Computed values

According to r2SCAN+rVV10, TiIr<sub>3</sub>(110) [Pm-3m] deposited on GeSb<sub>2</sub>Te<sub>4</sub>(0001) [R-3m] (remark: this method failed a lab check: work of separation) has an ideal work of separation of 2.27 J/m^2.
According to PBEsol, IrPbF<sub>6</sub> [R-3, #148] has an elastic stiffness constant C<sub>13</sub> of 12.14 GPa, an elastic stiffness constant C<sub>33</sub> of 33.26 GPa, an elastic stiffness constant C<sub>44</sub> of 18.47 GPa, a maximum local spin moment of 0.542 Bohr magnetons, a Poisson's ratio ν<sub>H</sub> in the Hill approximation of 0.224 and a polycrystalline longitudinal elastic wave velocity v<sub>l</sub> of 1.878 km s⁻¹.
At the r2SCAN level, ordered NiGe<sub>0.5</sub>Si<sub>0.5</sub> [Pmn2<sub>1</sub>, #31] shows an electronic density of states near the Fermi level (within about 0.4 eV) of 0.285 states/eV per atom.
At the HSE06 + spin-orbit coupling level, the CdS<sub>0.625</sub>Te<sub>0.375</sub>/CdSe heterojunction (substrate: ZnTe(001)) shows an E<sub>c</sub>(second layer) - E<sub>c</sub>(first layer) of -0.209 eV, an E<sub>v</sub>(first layer) - E<sub>v</sub>(second layer) of 0.306 eV, a calculated band gap of the first layer of 1.28 eV and a calculated band gap of the second layer of 1.38 eV.
According to r2SCAN+rVV10, SnKRbSe<sub>2</sub>S [P-1, #2] has a size of the K NMR quadrupolar coupling C<sub>Q</sub> of 0.950 MHz, a frequency of the uppermost K NQR line of 0.519 MHz, a V<sub>zz</sub>(Sn) of 12.1 ×10²¹ V/m², a Sn quadrupolar asymmetry parameter η<sub>Q</sub> of 0.95, a V<sub>zz</sub>(S) of -12.9 ×10²¹ V/m² and a S quadrupolar asymmetry parameter η<sub>Q</sub> of 0.50.
At the r2SCAN level, Sn<sub>2</sub>BeMgP<sub>4</sub> [I-4, #82] shows a static dielectric constant κ of 11.5.
According to HSE06, CrMn<sub>7</sub>O<sub>16</sub> [P2/m, #10] has a maximum magnitude of the atomic-sphere moment μ(Mn) of 2.70 Bohr magnetons and a maximum magnitude of the atomic-sphere moment μ(Cr) of 1.77 Bohr magnetons.
According to DD-RSH-CAM, substitutional Li on the Zn site (LiZn) in ordered Hg<sub>0.5</sub>Zn<sub>0.5</sub>S [Cm, #8] (site 2a at 0.75 0 0.24) has a charge-state transition level (+/−) referenced to the VBM of 0.47 eV and a charge-state transition level (+/−) under the CBM of 1.44 eV.
At the r2SCAN level, a-Co<sub>60</sub>Hf<sub>19</sub>Nb<sub>16</sub>Si<sub>5</sub> (remark: a learned potential made the glass) shows a harmonic specific heat at 500 K of 0.285 J/(g K) and a harmonic specific heat at 600 K of 0.287 J/(g K).
At the r2SCAN+rVV10 level, La3SnN [P63/mmc] shows a d<sub>NN</sub>(La–N) of 2.53 Å and a d<sub>NN</sub>(La–Sn) of 3.56 Å.
According to PBEsol+SOC, Ni<sub>4</sub>CoMn [Pmm2, #25] has an electronic density of states near the Fermi level (within about 0.2 eV) of 1.375 states/eV per atom, a maximum local spin moment of 3.099 Bohr magnetons and a max. abs. orbital moment on a single atom of 0.086 Bohr magnetons.
At the r2SCAN+rVV10 level, Cs4La3USe8 [R-3m] shows a convex hull distance ΔE<sub>hull</sub> of 1 meV atom⁻¹, a cohesive energy of the solid of 4.69 eV/atom, a ρ of 5.33 g/cm³ and a formation energy with SOC of -1.968 eV/atom.
At the r2SCAN level, PtGe<sub>2</sub> [Fm-3m, #225] shows a ρ of 10.37 g/cm³, a ΔE vs. competing phases of 66 meV atom⁻¹, a cohesive energy of the solid of 4.74 eV/atom and a DOS(E<sub>F</sub>) of 0.37 per eV per atom.
According to r2SCAN, 119Sn Mössbauer spectroscopy of SnAuSr<sub>2</sub> [P4/mmm, #123] has a δ<sub>IS</sub> (Sn, rel. to CaSnO<sub>3</sub> or SnO<sub>2</sub>) of 2.25 mm/s, a Mössbauer quadrupole splitting of tin of 1.87 mm/s, a V<sub>zz</sub>(Sn) of -22.6 ×10²¹ V/m² and a Sn quadrupolar asymmetry parameter η<sub>Q</sub> of 0.00.
According to r2SCAN, Ag<sub>2</sub>CaSrP<sub>2</sub> [P-3m1, #164] (at 300 K) has a lattice contribution to the thermal conductivity of 2.6 W m⁻¹ K⁻¹, an isotopically pure κ<sub>ph</sub> of 2.6 W m⁻¹ K⁻¹, a lattice thermal conductivity including grain-boundary scattering (100 nm grains) of 2.1 W m⁻¹ K⁻¹, a lattice thermal diffusivity of 1.5 mm²/s, a volumetric heat capacity at constant volume of 1.78 MJ/(m³ K) and a C<sub>v</sub>-weighted anharmonic phonon linewidth as % of frequency of 2.1.
At the r2SCAN+rVV10 shifted to the HSE06 gap level, ScCoCsTe<sub>3</sub> [Cmcm, #63] shows a calculated excess of the optical onset over the energy gap of 0.08 eV and a direct absorption onset at α = 10 μm⁻¹ of 2.02 eV.